DFT results

Crystal; Symmetry; Theory; Remark; Highest-frequency Γ mode without LO–TO splitting [cm^-1]
rhombohedral InIrSe3; R-3; r2SCAN+rVV10; without LO-TO splitting; 227